Calculated properties

LaCaSe₂ (R-3m, no. 166) / r2SCAN+SOC / unit cell volume (hexagonal axes) 326.8 Å³ / number of atoms in the cell 12
HfSc₂Si (P4₂/n, no. 86) / r²SCAN / unit cell volume 666.6 Å³ / number of atoms in the cell 32
CrCo3 (Pmmn) / r²SCAN / unit-cell volume 88.72 Å³ / number of atoms in the cell 8
W₃SbSe₅ (Cm, no. 8) / r2SCAN+rVV10 / unit cell volume (Z = 6) 1146 Å³
TiV2NbO8 (Cmm2) / PET-OMat-S (machine-learned potential) / cell volume 265.7 Å³ / number of formula units Z 2
Gd₃Si₆N₁₁ (P4bm, no. 100) / r2SCAN+rVV10 / conventional cell volume 477.2 Å³ / number of formula units Z 2
SrY2F8 (C2/m) / vdW-DF-cx / unit cell volume 290.6 Å³ / number of atoms in the cell 22 / volume per atom 13.21 Å³
SnZn₂Ir₄Ti (P4/mmm, no. 123) / r²SCAN / cell volume V (8 atoms) 117.3 Å³ / volume per atom 14.66 Å³
InAl₅Sb₆ (P31m, no. 157) / LDA / volume of the unit cell (Z = 1) 353.9 Å³
Pt₃Ti (I4/mmm, no. 139) / r²SCAN / cell volume 120.9 Å³ / number of formula units Z 2
Ru₄SrCsGe₂As₂ (P4/mmm, no. 123) / r²SCAN / cell volume V 219.9 Å³ / number of atoms in the cell 10
Mg4Cd4Zn7GeSe16 (I-4) / r²SCAN / conventional cell volume (64 atoms) 1636 Å³